According to r2SCAN+rVV10, TaO2I (space group Cmcm) (at 600 K) has a median free path (heat carriers) of 16 nm, a median speed (heat carriers) of 3.1 km/s and a median lifetime (heat carriers) of 3.7 ps. According to r2SCAN+U, CoAl3O6 (space group R3) (at 600 kelvin) has a median free path (heat carriers) of 25 nm, a median speed (heat carriers) of 5.7 km/s and a median lifetime (heat carriers) of 3.8 ps. According to r²SCAN, Sc2Ti2O7 (space group C2/m) (at 300 kelvin) has a median free path (heat carriers) of 44 nm, a median speed (heat carriers) of 3.7 km/s and a median lifetime (heat carriers) of 10 ps. According to r²SCAN, Ca3Zr2SnN6 (space group C2/m) (at 600 kelvin) has a median free path (heat carriers) of 19 nm, a median speed (heat carriers) of 4.1 km/s and a median lifetime (heat carriers) of 4.1 ps. According to r²SCAN, Sr2LaTaN4 (space group Pmn21) (at 600 kelvin) has a median free path (heat carriers) of 21 nm, a median speed (heat carriers) of 2.4 km/s and a median lifetime (heat carriers) of 8.1 ps. According to r²SCAN, Li4Ca2MgSi2N6 (space group C2/m) (at 300 kelvin) has a median free path (heat carriers) of 22 nm, a median speed (heat carriers) of 5.2 km/s and a median lifetime (heat carriers) of 3.7 ps. At the r2SCAN+U level, BaSrFe4O8 (space group P-31m) (at 300 kelvin) shows a median free path (heat carriers) of 2.7 nm, a median speed (heat carriers) of 2.1 km/s and a median lifetime (heat carriers) of 1.4 ps. According to r2SCAN+rVV10, MnSnSe4 (space group P2/m) (at 300 kelvin) has a median free path (heat carriers) of 63 nm, a median speed (heat carriers) of 2.3 km/s and a median lifetime (heat carriers) of 23 ps. According to r²SCAN, K3Tl3SnO8 (space group R-3m) (at 300 kelvin) has a median free path (heat carriers) of 23 nm, a median speed (heat carriers) of 2.3 km/s and a median lifetime (heat carriers) of 9.2 ps. At the r2SCAN+rVV10 level, BiTeSe (space group C2/m) (at 600 kelvin) shows a median free path (heat carriers) of 13 nm, a median speed (heat carriers) of 1.4 km/s and a median lifetime (heat carriers) of 8.4 ps. According to r²SCAN, ZnMnCr4S8 (space group F-43m) (at 600 kelvin) has a median free path (heat carriers) of 80 nm, a median speed (heat carriers) of 3.2 km/s and a median lifetime (heat carriers) of 16 ps. At the r²SCAN level, antifluorite Mg2Ge (space group Fm-3m) (at 600 kelvin) shows a median free path (heat carriers) of 6.5 nm, a median speed (heat carriers) of 2.8 km/s and a median lifetime (heat carriers) of 2.4 ps.